First-principles data

With r2SCAN, we obtain for YAlO3 (Pmc21) a maximum longitudinal piezoelectric coefficient e$_{33}$* of 2.64 C/m², a highest longitudinal piezoelectric charge constant d of 21.7 pC/N, a largest piezoelectric shear constant d of 31.5 pC/N, an absolute value of the hydrostatic piezoelectric charge coefficient of 19.5 pC/N, a largest longitudinal open-circuit electric field per unit uniaxial stress of 104 mV m/N and a highest electromechanical coupling constant K² (thickness mode) of 18.4 %. With r2SCAN+U and HSE06, we obtain for Mn3TeO8 (P1) a maximum longitudinal piezoelectric coefficient e$_{33}$* of 0.46 C/m², a highest longitudinal piezoelectric charge constant d of 4.5 pC/N, a largest piezoelectric shear constant d of 8.7 pC/N, an absolute value of the hydrostatic piezoelectric charge coefficient of 1.9 pC/N, a largest longitudinal open-circuit electric field per unit uniaxial stress of 36.3 mV m/N and a highest electromechanical coupling constant K² (thickness mode) of 0.6 %. Calculations on CrMn$_{3}$MgO$_{8}$ (No. 8) with r2SCAN+U and HSE06 yield a maximum longitudinal piezoelectric coefficient e$_{33}$* of 0.32 C/m², a highest longitudinal piezoelectric charge constant d of 1.6 pC/N, a largest piezoelectric shear constant d of 2.8 pC/N, an absolute value of the hydrostatic piezoelectric charge coefficient of 1.3 pC/N, a largest longitudinal open-circuit electric field per unit uniaxial stress of 18.8 mV m/N and a highest electromechanical coupling constant K² (thickness mode) of 0.4 %. Calculations on LiNbO3-type zinc metatitanate (No. 161) with r2SCAN yield a maximum longitudinal piezoelectric coefficient e$_{33}$* of 3.13 C/m², a highest longitudinal piezoelectric charge constant d of 20.0 pC/N, a largest piezoelectric shear constant d of 38.4 pC/N, an absolute value of the hydrostatic piezoelectric charge coefficient of 8.8 pC/N, a largest longitudinal open-circuit electric field per unit uniaxial stress of 53.3 mV m/N and a highest electromechanical coupling constant K² (thickness mode) of 11.0 %. With r2SCAN+rVV10 and r2SCAN, we obtain for Sn4GeTe4Se (R3m) a maximum longitudinal piezoelectric coefficient e$_{33}$* of 10.3 C/m², an absolute value of the hydrostatic piezoelectric charge coefficient of 73.0 pC/N, a largest longitudinal open-circuit electric field per unit uniaxial stress of 99.3 mV m/N, a highest electromechanical coupling constant K² (thickness mode) of 43.7 % and a maximum thickness-shear electromechanical coupling coefficient k² of 66.1 %. Calculations on InLa$_{5}$Te$_{8}$ (No. 82) with r2SCAN+rVV10 and r2SCAN yield a maximum longitudinal piezoelectric coefficient e$_{33}$* of 0.32 C/m², a highest longitudinal piezoelectric charge constant d of 7.4 pC/N, a largest piezoelectric shear constant d of 13.4 pC/N, an absolute value of the hydrostatic piezoelectric charge coefficient of 0.0 pC/N, a largest longitudinal open-circuit electric field per unit uniaxial stress of 33.7 mV m/N and a highest electromechanical coupling constant K² (thickness mode) of 0.6 %. Calculations on TeSe$_{2}$ (No. 5) with r2SCAN+rVV10 and r2SCAN yield a maximum longitudinal piezoelectric coefficient e$_{33}$* of 1.63 C/m², a highest longitudinal piezoelectric charge constant d of 101 pC/N, a largest piezoelectric shear constant d of 154 pC/N, an absolute value of the hydrostatic piezoelectric charge coefficient of 28.3 pC/N, a largest longitudinal open-circuit electric field per unit uniaxial stress of 286 mV m/N and a highest electromechanical coupling constant K² (thickness mode) of 36.3 %. Calculations on wurtzite CdSe (P63mc) with r2SCAN+rVV10 and r2SCAN yield a maximum longitudinal piezoelectric coefficient e$_{33}$* of 0.32 C/m², a highest longitudinal piezoelectric charge constant d of 7.9 pC/N, a largest piezoelectric shear constant d of 12.3 pC/N, an absolute value of the hydrostatic piezoelectric charge coefficient of 0.5 pC/N, a largest longitudinal open-circuit electric field per unit uniaxial stress of 85.4 mV m/N and a highest electromechanical coupling constant K² (thickness mode) of 1.4 %. With r2SCAN+rVV10 and r2SCAN, we obtain for TbTlP$_{2}$Se$_{6}$ (No. 4) a maximum longitudinal piezoelectric coefficient e$_{33}$* of 0.16 C/m², a highest longitudinal piezoelectric charge constant d of 3.9 pC/N, a largest piezoelectric shear constant d of 6.7 pC/N, an absolute value of the hydrostatic piezoelectric charge coefficient of 2.5 pC/N, a largest longitudinal open-circuit electric field per unit uniaxial stress of 36.6 mV m/N and a highest electromechanical coupling constant K² (thickness mode) of 0.4 %. With r2SCAN, we obtain for In$_{2}$MgGeN$_{4}$ (No. 121) a maximum longitudinal piezoelectric coefficient e$_{33}$* of 0.71 C/m², a highest longitudinal piezoelectric charge constant d of 3.5 pC/N, a largest piezoelectric shear constant d of 7.4 pC/N, an absolute value of the hydrostatic piezoelectric charge coefficient of 0.0 pC/N, a largest longitudinal open-circuit electric field per unit uniaxial stress of 35.3 mV m/N and a highest electromechanical coupling constant K² (thickness mode) of 1.8 %.